Simulation summary

When orthorhombic zinc platinum oxide Zn2PtO4 (space group No. 74) (for T = 600 K) is calculated with r2SCAN, the cubic forces at classical thermal displacements percent of harmonic is 21, the four phonon percent of heat carrying phonons scattering is 12 and the tunnelling percent of conductivity is 5.

When tetragonal strontium nickel rhodium oxide Sr2NiRhO6 (space group No. 87) (for T = 300 K) is calculated with r2SCAN+U, the cubic forces at classical thermal displacements percent of harmonic is 17, the four phonon percent of heat carrying phonons scattering is 20 and the tunnelling percent of conductivity is 19.

When Ca6Se5S (space group C2/m) (at 300 K) is calculated with r2SCAN+rVV10, the cubic forces at classical thermal displacements percent of harmonic is 17 and the four phonon percent of heat carrying phonons scattering is 8.

We ran r2SCAN on orthorhombic manganese scandium aluminum sulfide MnScAlS4 (space group No. 74) (for T = 300 K) and found that its cubic forces at classical thermal displacements percent of harmonic is 19, its four phonon percent of heat carrying phonons scattering is 9 and its tunnelling percent of conductivity is 5.

We ran r2SCAN+rVV10 on CuZn2AlTe4 (space group I-42m) (at 300 K) and found that its cubic forces at classical thermal displacements percent of harmonic is 21, its four phonon percent of heat carrying phonons scattering is 17 and its tunnelling percent of conductivity is 1.

We ran r2SCAN on monoclinic Ba2Ag(PO4)2 (space group No. 12) (for T = 600 K) and found that its cubic forces at classical thermal displacements percent of harmonic is 21, its four phonon percent of heat carrying phonons scattering is 18 and its tunnelling percent of conductivity is 17.

When yttrium ruthenate pyrochlore (for T = 300 K) is calculated with r2SCAN, the cubic forces at classical thermal displacements percent of harmonic is 14, the four phonon percent of heat carrying phonons scattering is 5 and the tunnelling percent of conductivity is 7.

We ran r2SCAN+rVV10 on rhombohedral sodium terbium selenide NaTbSe2 (space group No. 166) (for T = 300 K) and found that its cubic forces at classical thermal displacements percent of harmonic is 21, its four phonon percent of heat carrying phonons scattering is 12 and its tunnelling percent of conductivity is 3.

When monoclinic La2MoSiO8 (space group No. 14) (for T = 600 K) is calculated with r2SCAN, the cubic forces at classical thermal displacements percent of harmonic is 20, the four phonon percent of heat carrying phonons scattering is 17 and the tunnelling percent of conductivity is 58.

We ran r2SCAN+rVV10 on tetragonal barium tungsten sulfide Ba2WS5 (space group No. 107) (for T = 300 K) and found that its cubic forces at classical thermal displacements percent of harmonic is 18, its four phonon percent of heat carrying phonons scattering is 12 and its tunnelling percent of conductivity is 12.

When cubic ReTeS (space group No. 216) (for T = 300 K) is calculated with r2SCAN, the cubic forces at classical thermal displacements percent of harmonic is 12, the four phonon percent of heat carrying phonons scattering is 2 and the tunnelling percent of conductivity is 1.

When orthorhombic rubidium manganese selenide Rb2Mn3Se4 (space group No. 72) (for T = 300 K) is calculated with r2SCAN+rVV10, the cubic forces at classical thermal displacements percent of harmonic is 24, the four phonon percent of heat carrying phonons scattering is 17 and the tunnelling percent of conductivity is 10.

When rhombohedral SnP2Se6 (space group No. 146) (for T = 600 K) is calculated with r2SCAN+rVV10, the cubic forces at classical thermal displacements percent of harmonic is 24, the four phonon percent of heat carrying phonons scattering is 12 and the tunnelling percent of conductivity is 10.

When gahnite (zinc aluminate) (for T = 600 K) is calculated with r2SCAN, the cubic forces at classical thermal displacements percent of harmonic is 17, the four phonon percent of heat carrying phonons scattering is 6 and the tunnelling percent of conductivity is 8.

We ran r2SCAN on triclinic Nd2Cu(SO4)2(TeO3)2 (space group No. 2) (for T = 600 K) and found that its cubic forces at classical thermal displacements percent of harmonic is 19.

When orthorhombic mercury cadmium telluride HgCdTe2 (space group No. 31) (for T = 300 K) is calculated with r2SCAN+rVV10, the cubic forces at classical thermal displacements percent of harmonic is 27, the four phonon percent of heat carrying phonons scattering is 42 and the tunnelling percent of conductivity is 12.

When cubic perovskite CsCaF3 (space group Pm-3m) (at 300 K) is calculated with r2SCAN, the cubic forces at classical thermal displacements percent of harmonic is 22, the four phonon percent of heat carrying phonons scattering is 18 and the tunnelling percent of conductivity is 10.

When triclinic strontium tungsten nitride SrWN3 (space group No. 1) (for T = 300 K) is calculated with r2SCAN, the cubic forces at classical thermal displacements percent of harmonic is 14, the four phonon percent of heat carrying phonons scattering is 8 and the tunnelling percent of conductivity is 2.

We ran r2SCAN+rVV10 on trigonal WMoSe3S (space group No. 156) (for T = 600 K) and found that its cubic forces at classical thermal displacements percent of harmonic is 17, its four phonon percent of heat carrying phonons scattering is 5 and its tunnelling percent of conductivity is 0.00.

We ran r2SCAN on Ni2W(CN)8 (space group I4/mcm) (at 300 K) and found that its cubic forces at classical thermal displacements percent of harmonic is 13.

When BiMgO(AsO4) (space group P-1) (at 300 K) is calculated with r2SCAN, the cubic forces at classical thermal displacements percent of harmonic is 15, the four phonon percent of heat carrying phonons scattering is 5 and the tunnelling percent of conductivity is 6.

We ran r2SCAN on monoclinic barium calcium iron nitride BaCaFeN2 (space group No. 12) (for T = 300 K) and found that its cubic forces at classical thermal displacements percent of harmonic is 19, its four phonon percent of heat carrying phonons scattering is 4 and its tunnelling percent of conductivity is 2.

When cubic Ca3SbN (space group No. 221) (for T = 300 K) is calculated with r2SCAN, the cubic forces at classical thermal displacements percent of harmonic is 14, the four phonon percent of heat carrying phonons scattering is 12 and the tunnelling percent of conductivity is 5.

When ZnAl2Se3S (space group P1) (at 600 K) is calculated with r2SCAN, the cubic forces at classical thermal displacements percent of harmonic is 25, the four phonon percent of heat carrying phonons scattering is 13 and the tunnelling percent of conductivity is 2.